DFT results

Compound; Space group; Method; Result
clinopyroxene MgGeO3; C2/c; DFT (PBEsol); unit cell volume (Z = 8) 437.6 Å³
YPS4; C2/m; r2SCAN+rVV10; "unit cell volume 595.2 Å³; number of formula units Z 4"
NbMoS3Se; P3m1; PBE+D3(BJ); unit cell volume (Z = 2) 222.6 Å³
V3C; Cmcm; r2SCAN meta-GGA; unit cell volume (16 atoms) 172.2 Å³
Ga2AlN3; P3m1; DFT (PBEsol); "unit cell volume 66.53 Å³; number of formula units Z 1; volume per atom 11.09 Å³"
SnV4O12; P-1; r2SCAN+rVV10; unit cell volume (17 atoms) 199.6 Å³
TiAlO3; R3c; MACE-MPA-0 (machine-learned potential); "unit cell volume (hexagonal axes, Z = 6) 288.6 Å³; volume per atom 9.620 Å³"
Pd2CuAl4; P4/mmm; PET-MAD-S 1.6 (machine-learned potential); "unit cell volume (7 atoms) 105.9 Å³; volume per atom 15.14 Å³"
Sr7HoAl16Si16O64; P-3; r2SCAN meta-GGA; "unit cell volume 1407 Å³; number of atoms in the cell 104"
Hf2W3Mn; R-3m; r2SCAN meta-GGA; "unit cell volume (hexagonal axes) 307.8 Å³; number of atoms in the cell 18"
CuS; P42/mmc; DFT (PBE); "unit cell volume 73.45 Å³; number of formula units Z 2; volume per atom 18.36 Å³"
La2NiC4; Ibam; r2SCAN meta-GGA; "unit cell volume 427.3 Å³; number of atoms in the cell 28"
Pb2ZrTiO6; I4mm; MACE-MPA-0 (machine-learned potential); unit cell volume (20 atoms) 283.7 Å³
Al5SbP2As2; P1; DFT (PBEsol); unit cell volume (20 atoms) 459.8 Å³
HgB2Si8N8; P-3m1; r2SCAN+D3(BJ)-ATM; "unit cell volume 356.6 Å³; number of formula units Z 1; volume per atom 18.77 Å³"
AlB6N6Sb; Fmm2; DFT-LDA; "unit cell volume 618.4 Å³; number of formula units Z 4; volume per atom 11.04 Å³"